Calculations on Au2La2Si3 in Cmcm with r2SCAN yield an energy above hull of 88 meV/atom, a cohesive energy of 4.86 eV/atom, a states at Fermi level of 0.24 per eV per atom, an unenhanced Sommerfeld coefficient of 4.06 mJ/(mol K²), a density of 8.45 g/cm³ and a formation energy with spin-orbit coupling of -0.768 eV/atom.
With r2SCAN, we obtain for Co21W2B6 in Fm-3m a vibrational entropy (50 K) of 26 J/(mol K), a vibrational entropy (100 K) of 142 J/(mol K), a vibrational entropy (200 K) of 418 J/(mol K), a vibrational entropy (298 K) of 641 J/(mol K), a vibrational entropy (600 K) of 1099 J/(mol K) and a vibrational entropy (1000 K) of 1456 J/(mol K).
Calculations on LaZr3N4 in P63/mmc with r2SCAN yield an energy above hull of 21 meV/atom, a cohesive energy of 6.85 eV/atom, a states at Fermi level of 0.31 per eV per atom, an unenhanced Sommerfeld coefficient of 5.76 mJ/(mol K²) and a density of 7.34 g/cm³.
With r2SCAN, we obtain for ZnPd5 in C2/m an energy above hull of 17 meV/atom, a cohesive energy of 3.89 eV/atom, a states at Fermi level of 1.20 per eV per atom, an unenhanced Sommerfeld coefficient of 17.04 mJ/(mol K²) and a density of 11.3 g/cm³.
Calculations on Bi4Pd5 in C2/m with r2SCAN yield an energy above hull of 73 meV/atom, a cohesive energy of 3.51 eV/atom, a states at Fermi level of 0.46 per eV per atom, an unenhanced Sommerfeld coefficient of 9.72 mJ/(mol K²), a density of 12.12 g/cm³ and a formation energy with spin-orbit coupling of -0.153 eV/atom.
Calculations on SnGa3Sc4 in Pmm2 with r2SCAN yield an energy above hull of 27 meV/atom, a cohesive energy of 4.16 eV/atom, a states at Fermi level of 0.79 per eV per atom, an unenhanced Sommerfeld coefficient of 14.80 mJ/(mol K²), a density of 5.04 g/cm³ and a formation energy with spin-orbit coupling of -0.671 eV/atom.
With r2SCAN, we obtain for Al5CuSe8 in P-42m a vibrational entropy (50 K) of 53 J/(mol K), a vibrational entropy (100 K) of 154 J/(mol K), a vibrational entropy (200 K) of 322 J/(mol K), a vibrational entropy (298 K) of 442 J/(mol K), a vibrational entropy (600 K) of 673 J/(mol K) and a vibrational entropy (1000 K) of 850 J/(mol K).
Calculations on NiCoMnSi in F-43m with r2SCAN yield an energy above hull of 43 meV/atom, a cohesive energy of 4.78 eV/atom, a states at Fermi level of 0.34 per eV per atom, an unenhanced Sommerfeld coefficient of 3.20 mJ/(mol K²) and a density of 7.30 g/cm³.
With r2SCAN+rVV10, we obtain for HfTaSe in P4/nmm an energy above hull of 44 meV/atom, a cohesive energy of 6.78 eV/atom, a states at Fermi level of 0.62 per eV per atom, an unenhanced Sommerfeld coefficient of 4.38 mJ/(mol K²), a density of 12.21 g/cm³ and a formation energy with spin-orbit coupling of -0.874 eV/atom.
With r2SCAN, we obtain for Ga8Mg3 in Immm an energy above hull of 94 meV/atom, a cohesive energy of 2.57 eV/atom, a states at Fermi level of 0.30 per eV per atom, an unenhanced Sommerfeld coefficient of 7.9 mJ/(mol K²) and a density of 4.90 g/cm³.
Calculations on Si0.62Al0.38O1.43N0.25 glass with r2SCAN+rVV10 (remark: a learned potential made the glass; the cells have voids) yield a vibrational entropy at 300 K of 1.59 k_B per atom and a zero-point energy of 101 meV/atom.
With r2SCAN+rVV10, we obtain for CrAlS3 in Cmc21 a vibrational entropy (50 K) of 6.0 J/(mol K), a vibrational entropy (100 K) of 27.0 J/(mol K), a vibrational entropy (200 K) of 75.0 J/(mol K), a vibrational entropy (298 K) of 114.0 J/(mol K), a vibrational entropy (600 K) of 194.0 J/(mol K) and a vibrational entropy (1000 K) of 256.0 J/(mol K).
Calculations on Zr3Hf3GeSb2 in P-62m with r2SCAN yield an energy above hull of 96 meV/atom, a cohesive energy of 5.67 eV/atom, a states at Fermi level of 0.33 per eV per atom, an unenhanced Sommerfeld coefficient of 7.02 mJ/(mol K²), a density of 9.66 g/cm³ and a formation energy with spin-orbit coupling of -0.651 eV/atom.
Calculations on TaY4N5 in I4 with r2SCAN yield an energy above hull of 63 meV/atom, a cohesive energy of 6.61 eV/atom, a states at Fermi level of 0.22 per eV per atom, an unenhanced Sommerfeld coefficient of 5.3 mJ/(mol K²), a density of 7.36 g/cm³ and a formation energy with spin-orbit coupling of -1.774 eV/atom.
With r2SCAN, we obtain for Zr2TiPd4Sb4 in I-42m an isochoric heat capacity (50 K) of 84 J/(mol K), an isochoric heat capacity (100 K) of 185 J/(mol K), an isochoric heat capacity (200 K) of 246 J/(mol K), an isochoric heat capacity (298 K) of 261 J/(mol K), an isochoric heat capacity (600 K) of 271 J/(mol K) and an isochoric heat capacity (1000 K) of 273 J/(mol K).
With PBEsol+DMFT, we obtain for VHfGe in Fmmm an electronic heat capacity coefficient γ of 4.725 mJ/(mol K²).
With r2SCAN+U, we obtain for Bi2FeInO6 in R3 a vibrational entropy (50 K) of 26 J/(mol K), a vibrational entropy (100 K) of 75 J/(mol K), a vibrational entropy (200 K) of 170 J/(mol K), a vibrational entropy (298 K) of 247 J/(mol K), a vibrational entropy (600 K) of 404 J/(mol K) and a vibrational entropy (1000 K) of 527 J/(mol K).
With r2SCAN, we obtain for RhMo2V3 in P4/mmm an energy above hull of 41 meV/atom, a cohesive energy of 5.34 eV/atom, a states at Fermi level of 0.71 per eV per atom, an unenhanced Sommerfeld coefficient of 10.02 mJ/(mol K²) and a density of 8.80 g/cm³.
Calculations on Ga8Ge in Fmmm with r2SCAN yield an energy above hull of 136 meV/atom, a cohesive energy of 2.82 eV/atom, a states at Fermi level of 0.39 per eV per atom, an unenhanced Sommerfeld coefficient of 8.28 mJ/(mol K²) and a density of 6.41 g/cm³.
Calculations on BaLa2In3 in P4/mmm with r2SCAN yield an energy above hull of 38 meV/atom, a cohesive energy of 3.44 eV/atom, a states at Fermi level of 0.69 per eV per atom, an unenhanced Sommerfeld coefficient of 9.84 mJ/(mol K²) and a density of 6.29 g/cm³.
Calculations on PtZrSi in Pnma with r2SCAN yield a lowest optical phonon at the zone centre (negative if imaginary) of 76.94 cm⁻¹, a mean linear thermal expansion coefficient at 300 K of 7.841 10⁻⁶/K, a mean Grüneisen parameter at 300 K of 2.018, a heat capacity at constant pressure at 300 K of 68.67 J/(mol K) and an entropy at 298.15 K of 87.78 J/(mol K).
Calculations on Ti2NbSnN in Cmcm with r2SCAN yield an energy above hull of 53 meV/atom, a cohesive energy of 5.71 eV/atom, a states at Fermi level of 0.58 per eV per atom, an unenhanced Sommerfeld coefficient of 6.85 mJ/(mol K²), a density of 7.00 g/cm³ and a formation energy with spin-orbit coupling of -0.943 eV/atom.
With r2SCAN, we obtain for NbGe in Cmcm an energy above hull of 74 meV/atom, a cohesive energy of 5.54 eV/atom, a states at Fermi level of 0.41 per eV per atom, an unenhanced Sommerfeld coefficient of 1.92 mJ/(mol K²) and a density of 7.94 g/cm³.
Calculations on MnGeBO5 in Pnnm with PET-OMat, harmonic, on a structure that the potential relaxed and DFT didn't yield a ratio of the lowest phonon gap's upper edge to its lower (1 if there is no gap) by a learned potential of 1.03, a zero-point energy by a learned potential of 87.6 meV per atom and a vibrational entropy at 298 K by a learned potential of 113.6 J/(mol K).
With PBEsol+DMFT, we obtain for Pt3NiTe4 in Fmmm (+1% biaxial strain in the (001) plane) an electronic heat capacity coefficient γ of 4.288 mJ/(mol K²).
With PBEsol+DMFT, we obtain for CsTiSe2 in C2/c (-2% biaxial strain in the (100) plane) an electronic heat capacity coefficient γ of 22.436 mJ/(mol K²).
Calculations on Au4CaGe2 in C2/m with r2SCAN yield an energy above hull of 31 meV/atom, a cohesive energy of 3.71 eV/atom, a states at Fermi level of 0.19 per eV per atom, an unenhanced Sommerfeld coefficient of 3.08 mJ/(mol K²), a density of 11.2 g/cm³ and a formation energy with spin-orbit coupling of -0.344 eV/atom.
With PBEsol+DMFT, we obtain for SnAlFe in I4mm (on the lattice of FeAlGe) an electronic heat capacity coefficient γ of 20.727 mJ/(mol K²).
Calculations on YGe2 in Cm with r2SCAN yield an energy above hull of 79 meV/atom, a cohesive energy of 4.57 eV/atom, a states at Fermi level of 0.16 per eV per atom, an unenhanced Sommerfeld coefficient of 1.14 mJ/(mol K²) and a density of 5.96 g/cm³.
When CoB (Pnma) is measured, the standard entropy is 30.6 J/(mol K) (298 K). Calculations on cobalt monoboride (CoB) in Pnma with r2SCAN, harmonic yield a ratio of the lowest phonon gap's upper edge to its lower (1 if there is no gap) by r2SCAN of 1.31, a zero-point energy by r2SCAN of 77.7 meV per atom and a vibrational entropy at 298 K by r2SCAN of 29.6 J/(mol K).
With r2SCAN, we obtain for ordered Ta0.5Nb0.5Co in P21/m an energy above hull of 67 meV/atom, a cohesive energy of 6.06 eV/atom, a states at Fermi level of 0.41 per eV per atom, an unenhanced Sommerfeld coefficient of 1.92 mJ/(mol K²), a density of 11.39 g/cm³ and a formation energy with spin-orbit coupling of -0.106 eV/atom.
With r2SCAN, we obtain for BaSrCu2O4 in Amm2 a vibrational entropy (50 K) of 17.6 J/(mol K), a vibrational entropy (100 K) of 60.8 J/(mol K), a vibrational entropy (200 K) of 143.2 J/(mol K), a vibrational entropy (298 K) of 207.2 J/(mol K), a vibrational entropy (600 K) of 334.4 J/(mol K) and a vibrational entropy (1000 K) of 433.6 J/(mol K).